Simulation summary

Crystal & Symmetry & Theory & Result \\
\hline
CeGdSe4S2 & No. 38 & r²SCAN+rVV10 & distance between nearest selenium atoms 2.76 Å; Ce–S nearest-neighbor distance 2.86 Å; Gd–S nearest-neighbor distance 2.86 Å \\
Ru4H3BC12O12 & No. 8 & r²SCAN+rVV10 & C–O nearest-neighbor distance 1.14 Å; H–B nearest-neighbor distance 1.36 Å; Ru–H nearest-neighbor distance 1.76 Å \\